| Formula | Symmetry | Functional | Remark | Result |
|---|---|---|---|---|
| cubic Ca₂RuAlO₆ | Fm3̄m, cubic | r²SCAN+D3(BJ) | not the ground state | volume of the unit cell (Z = 4) 430.5 Å³; volume per atom 10.76 Å³ |
| Cr3Si-type Nb₃Os | - | PBEsol | - | volume of the unit cell (8 atoms) 133.4 Å³ |
| galena (PbS) | Fm-3m | SevenNet-0 (machine-learned potential) | - | volume of the unit cell (Z = 4) 217.1 Å³; volume per atom 27.14 Å³ |
| TaSbO5 | Amm2 | MACE-MPA-0+D3(BJ) (machine-learned potential) | - | volume of the unit cell (14 atoms) 196.9 Å³ |